{"compound": "Y2Ca", "space_group": "Cmcm, #63", "method": "DFT-r2SCAN", "(ρλ)_max (worst transport axis) [×10⁻¹⁶ Ω m²]": 76.6, "spin polarization of the current [%]": -18}
{"compound": "TiRu4Ta3", "space_group": "I4/mmm, #139", "method": "r2SCAN+rVV10+SOC", "average volume per atom [Å³/atom]": 15}
{"compound": "Mo3Na2Te3O16", "space_group": "C2, #5", "method": "DFT-r2SCAN", "compression modulus [GPa]": 35}
{"compound": "SnCuAg2S4", "space_group": "I-4, #82", "method": "DFT-r2SCAN", "(ρλ)_max (worst transport axis) [×10⁻¹⁶ Ω m²]": 26.3}